Crystal & Symmetry & Case & Method & Remark & Result \\
\hline
C$_5$H$_{11}$MnNO$_6$ & Cc & - & r2SCAN+U+rVV10 and HSE06 & - & band center of the strongest IR absorption 3008 cm^-1; maximum IR mode intensity 1545 km/mol; total infrared intensity 10240 km/mol; frequency of the highest polar LO mode 3168 cm^-1 \\
Pt7SnSb2 & I4/mmm & (100) surface, 7.9 Å film & HSEsol & - & calculated energy gap 0.00 eV \\
In4S3 & Pnnm & - & r2SCAN+rVV10 & - & C44 26.4 GPa; C55 18.4 GPa; C66 20.6 GPa \\
Cr$_2$Ir$_2$CoNi & P$\bar{1}$ & 2/2 superlattice & DFT (r2SCAN) & - & DOS within ~0.4 eV of E$_F$ 0.891 states/eV per atom \\
Fr2InGaCl6 & Fm-3m & - & r2SCAN+rVV10 & - & shortest In–Cl bond length 2.53 Å; shortest Ga–Cl bond length 2.83 Å; shortest Fr–Cl bond length 3.79 Å \\
Cmcm TiSi2(010) on Fm-3m Pd(100) & - & - & r2SCAN+rVV10 & - & work of interfacial separation 4.61 J/m2; minimum distance across the interface d$_{min}$ 2.29 Å; Φ(TiSi$_2$) − Φ(Pd) -0.96 eV \\
Be$_2$ZnHgS$_4$ & P$\bar{4}$2m & +1% biaxial strain parallel to (001), zero out-of-plane strain & DFT (PBEsol) & - & energy relative to the unstrained structure 1.896 meV per atom; average in-plane stress (σ$_{xx}$ + σ$_{yy}$)/2 (tensile > 0) 1.669 GPa \\
NpPuO$_6$Br$_2$ & C2/m & - & DFT (r2SCAN) & - & N(E$_F$) with SOC 0.35 per eV per atom \\
TaAlB$_4$ & P6/mmm & - & DFT (r2SCAN) & - & minimum optical phonon frequency ω$_{min}$ at the Γ point (imaginary modes negative) 148.2 cm^-1 \\
Sr$_2$Rh$_2$Sn$_3$ & C2/m & 119Sn Mössbauer spectroscopy & DFT (r2SCAN) & - & mean IS (vs. CaSnO$_3$ or SnO$_2$) 1.86 mm/s \\
Mg$_3$Zr$_2$ & R$\bar{3}$m & - & DFT (r2SCAN) & - & shortest Zr–Zr bond length 3.08 Å; shortest Mg–Mg bond length 3.19 Å \\
Y$_2$ZnAl & Amm2 & - & PET-MAD-S 1.6 (machine-learned potential) & - & minimum optical phonon frequency ω$_{min}$ at the Γ point (imaginary modes negative) 108.4 cm^-1 \\
Sr$_2$YGaTe$_5$ & Cmc2$_1$ & - & r2SCAN+rVV10 & - & average Sr Bader charge 1.50 e; average Y Bader charge 1.86 e; average Ga Bader charge 0.66 e; average Te Bader charge -1.10 e \\
Zr3Mn3Ge2Si & P-62m & - & r2SCAN+SOC & - & MAE density -0.36 MJ/m³; anisotropy energy E$_{ani}$ -0.11 meV per magnetic atom; magnetization due to electron spin 0.63 T \\
LaCuGe$_3$ & P2/m & - & DFT (r2SCAN) & - & shortest Cu–Ge bond length 2.40 Å; shortest Ge–Ge bond length 2.45 Å; shortest La–Ge bond length 3.09 Å \\
Y$_4$SbTe$_2$Se & P2/m & - & r2SCAN+rVV10 & - & worst-axis ρ$_{0λ}$ 30.3 ×10⁻¹⁶ Ω m² \\
Rb$_2$CrF$_6$ & Fm$\bar{3}$m & - & r2SCAN+U & - & EFG V$_{zz}$ (Rb) 0.49 ×10²¹ V/m²; asymmetry parameter of the electric field gradient at Rb 0.00; size of the Rb NMR quadrupolar coupling C$_Q$ 1.58 MHz; highest pure quadrupole resonance frequency of rubidium 0.791 MHz; EFG V$_{zz}$ (Cr) 11.0 ×10²¹ V/m²; asymmetry parameter of the electric field gradient at Cr 0.00 \\
SrP$_3$ & C2/m & positive charge carriers (holes) & HSE06+SOC & - & Seebeck coefficient S at T = 300 K and doping concentration 1e+18 cm⁻³ 563 μV K⁻¹; Seebeck coefficient S at T = 300 K and doping concentration 1e+19 cm⁻³ 366 μV K⁻¹; Seebeck coefficient S at T = 300 K and doping concentration 1e+20 cm⁻³ 176 μV K⁻¹; Seebeck coefficient S at T = 300 K and doping concentration 1e+21 cm⁻³ 32 μV K⁻¹ \\
NaGdTi₂O₆ & Pmn2₁ & - & hybrid DFT (HSE06) & - & calculated min. direct gap 4.06 eV \\
CdNiF4 & Cmmm & - & r2SCAN+U & - & electron band mass 0.49 m_e \\
(011) Cr$_8$P$_5$ surface & Amm2 & terminated by P over Cr & DFT (r2SCAN) & - & E$_{vac}$ − E$_F$ 4.56 eV \\
RuRh2Ag & P3m1 & - & RPA@PBEsol & doubtful: it includes the strain energy of another functional's geometry & heat of formation 0.20 eV/atom \\
YAlTeO$_6$ & P$\bar{3}$1c & positive charge carriers (holes) & r2SCAN+SOC & - & Seebeck coefficient S at T = 300 K and doping concentration 1e+18 cm⁻³ 772 μV K⁻¹; Seebeck coefficient S at T = 300 K and doping concentration 1e+19 cm⁻³ 574 μV K⁻¹; Seebeck coefficient S at T = 300 K and doping concentration 1e+20 cm⁻³ 376 μV K⁻¹; Seebeck coefficient S at T = 300 K and doping concentration 1e+21 cm⁻³ 180 μV K⁻¹ \\
Cd$_5$Se$_4$S & P3m1 & - & r2SCAN+rVV10 & - & spontaneous polarization P$_s$ 49.7 μC cm⁻²; ferroelectric switching barrier (upper bound) 85.7 meV per atom; upper bound on the polar well depth 85.7 meV per atom; upper limit of the intrinsic coercive field 24.9 MV/cm; nonpolar reference energy per atom above the polar state 85.7 meV per atom \\
MgZnTe2 & I-42d & V on Mg's site & r2SCAN+rVV10 with HSE06 band edges & - & PL FWHM (300 K, electron capture, initial charge +1) 0.29 eV \\
MgSn$_4$Se$_5$ & I4/m & - & LAK & - & volume per atom 28.9 A^3/atom \\
La5CoBi2 & Pbam & - & r2SCAN+rVV10 & - & La 5d partial density of states at the Fermi level per eV per La atom 0.80; La 4f partial density of states at the Fermi level per eV per La atom 0.075; Co 3d partial density of states at the Fermi level per eV per Co atom 0.34; Bi 6s partial density of states at the Fermi level per eV per Bi atom 0.006; Bi 6p partial density of states at the Fermi level per eV per Bi atom 0.12 \\
Sc$_6$P$_2$TeSe$_3$ & C2/m & - & DFT (r2SCAN) & - & λ$_{dip}$ (reflectance) 580 nm; reflectance at the dip 20 % \\
monoclinic aluminum orthoniobate & - & niobium vacancy defect & r2SCAN with HSE06 band edges & - & (−/2−) defect level above the top of the valence band 3.00 eV; (−/2−) defect level below the bottom of the conduction band 2.11 eV \\
K$_2$HgBr$_2$Cl$_2$ & Pbam & - & r2SCAN+rVV10 & - & E$_{hull}$ 2 meV per atom; cohesive energy E$_c$ 2.71 eV/atom; crystal density 4.01 g/cc; energy of formation including the spin-orbit interaction -1.536 eV/atom \\
Sc$_4$MgPt$_5$ & P4/mmm & - & DFT (r2SCAN) & - & worst-axis ρ$_{0λ}$ 11.0 ×10⁻¹⁶ Ω m² \\
La$_2$ZnPtO$_6$ & P2$_1$/c & nitrogen dopant on an oxygen site, at (0.26, 0.7, 0.05) on a 4e lattice site & r2SCAN with HSE06 band edges & - & zero-phonon line (ZPL) for electron capture at q = 0 1.71 eV; lattice relaxation energy for electron capture by the 0 charge state 0.67 eV; average vibrational quantum for electron capture by a centre of charge 0 51 meV; lower limit of the Huang-Rhys parameter for electron capture at q = 0 13.1; classical energy barrier to non-radiative electron capture by the defect in charge state 0 0.40 eV; emission peak energy for radiative electron capture in charge state 0 1.03 eV \\